Computed values

crystal, space group, method, G [GPa], Young's modulus [GPa]
FeN, F-43m, r2SCAN, 61, 163
B2 CoFe, -, r2SCAN, 118, 297